First-principles data

tetragonal VAu (space group P4/mmm, no. 123); vdW-DF-cx; magnetic moment per formula unit: 0.00 μB
orthorhombic Sr2O(CO3) (space group Amm2, no. 38); r2SCAN meta-GGA; magnetic moment per formula unit: 0.00 μB
Hf3Zr5N8 (space group P-6m2); r2SCAN meta-GGA; magnetic moment per formula unit: 0.00 μB
orthorhombic BaLuCuSeS2 (space group Cmcm, no. 63); HSE06 hybrid DFT; magnetic moment per formula unit: 0.00 μB
Ag5Pb2O6 (space group P-31m); r2SCAN meta-GGA; magnetic moment per formula unit: 0.00 μB
triclinic LiSr7Al16Si16O64 (space group P1, no. 1); DFT (PBEsol); magnetic moment per formula unit: 0.00 μB
rhombohedral GeCrTe3 (space group R-3, no. 148); DFT-LDA; magnetic moment per formula unit: 2.99 μB
TeO3 (space group P-1); r2SCAN meta-GGA; magnetic moment per formula unit: 0.00 μB
cubic RbMgBO3 (space group P2_13, no. 198); r²SCAN+rVV10; magnetic moment per formula unit: 0.00 μB
magnetoplumbite-type PbAl12O19; r2SCAN meta-GGA; magnetic moment per formula unit: 0.00 μB
rhombohedral Sn2Bi4TeSe (space group R3m, no. 160); r²SCAN+rVV10; magnetic moment per formula unit: 0.00 μB
orthorhombic AlCoCuNi (space group Pmmm, no. 47); DFT (PBEsol) (remark: another spin order may be lower); magnetic moment per formula unit: 0.71 μB
FeNi2ZnN (space group P4/mmm); DFT-LDA (remark: other calculations of this phase find no net moment); magnetic moment per formula unit: 1.63 μB
Ti2GaC MAX phase; r2SCAN meta-GGA; magnetic moment per formula unit: 0.00 μB
tetragonal Cs2Rb2Se (space group P-42m, no. 111); DFT (PBEsol); magnetic moment per formula unit: 0.00 μB
BaRhPO6 (space group P312); mBJ (remark: another spin order may be lower); magnetic moment per formula unit: 2.00 μB
triclinic LiGeAsO5 (space group P-1, no. 2); r2SCAN meta-GGA; magnetic moment per formula unit: 0.00 μB
VO2(B) (space group C2/m, no. 12); r²SCAN+rVV10; magnetic moment per formula unit: 1.00 μB
rhombohedral GdInF6 (space group R-3, no. 148); r2SCAN meta-GGA; magnetic moment per formula unit: 7.00 μB
Ti2TaNb7Te16 (space group P-6m2); r²SCAN+rVV10 (remark: the magnetic order is undecided); magnetic moment per formula unit: 0.00 μB
cubic Sr2TcH6 (space group Fm-3m, no. 225); r2SCAN meta-GGA; magnetic moment per formula unit: 1.00 μB
orthorhombic CrIr5 (space group Cmmm, no. 65); r²SCAN+rVV10; magnetic moment per formula unit: 1.11 μB
orthorhombic LiGaSi2N4 (space group Pmn2_1, no. 31); HSE06 hybrid DFT; magnetic moment per formula unit: 0.00 μB
C14 ScFe2 (space group P6_3/mmc, no. 194); B3LYP; magnetic moment per formula unit: 3.9 μB
trigonal Nd2O2Se (space group P-3m1, no. 164); PBE+D3(BJ)+U (remark: not the ground state); magnetic moment per formula unit: 6.00 μB
hexagonal YVSi3 (space group P6_3/mmc, no. 194); DFT (PBE); magnetic moment per formula unit: 0.00 μB
trigonal Co2NBr (space group P3m1, no. 156); DFT (PBE) (remark: doubtful; another spin order may be lower); magnetic moment per formula unit: 1.02 μB
rhombohedral Ba3Ni2Tc2O12 (space group R3m, no. 160); r²SCAN+U; magnetic moment per formula unit: 0.00 μB
rhombohedral SrCo2Cr2O8 (space group R-3, no. 148); r2SCAN meta-GGA; magnetic moment per formula unit: 0.00 μB
tetragonal CsLiBr2 (space group P4/nmm, no. 129); r²SCAN+rVV10; magnetic moment per formula unit: 0.00 μB
hexagonal TiCoSn (space group P-62m, no. 189); r2SCAN meta-GGA (remark: another spin order may be lower); magnetic moment per formula unit: 0.56 μB
tetragonal Hf4Ru12C3 (space group P4/mmm, no. 123); r2SCAN meta-GGA (remark: the magnetic order is undecided); magnetic moment per formula unit: 0.00 μB